First-principles data

Task: estimate the DFT-PBEsol result for lanthanum oxyselenide (P-3m1, trigonal) (uniaxial strain ε = +1.5% along [0001]) (remark: doubtful).
Answer: conduction-band effective mass 0.84 m₀

Q: What does MEAM (force field) give for L12 TiPd3 (uniaxial strain ε = -1.6% along [001])?
A: The strain energy is 0.820 meV per atom and the uniaxial stress (tension positive) is -1.058 GPa.

Task: estimate the vdW-DF3-opt2 result for KCaIrH6 (F-43m, cubic).
Answer: mass density 4.45 g cm⁻³ and energy relative to competing phases -11 meV per atom

Task: estimate the DFT (r2SCAN) result for SiO2N (Fdd2, orthorhombic).
Answer: mass density 2.00 g cm⁻³, energy relative to competing phases 13 meV per atom and cohesive energy of the solid 6.04 eV/atom

Task: estimate the PBE disordered spins, mean field result for FeCoSi (P-3m1, trigonal) (transition: Curie).
Answer: TC^MFA (disordered spins) 717 K

Q: What does DFT (r2SCAN) give for MgMnNiGa (F-43m, cubic)?
A: The ΔEf is -0.2 eV/atom.

Q: What does DFT-PBE give for CsZn2F5 (Cc, monoclinic) (spin polarization neglected)?
A: The calculated band gap Eg is 3.6 eV.

Task: estimate the PET-OMAD-S (machine-learned potential) result for zircon-type lutetium orthovanadate.
Answer: GH 48.74 GPa, VRH-averaged elastic modulus E 127.6 GPa, C11 195.1 GPa, C12 61.25 GPa, C13 60.38 GPa and C33 256.6 GPa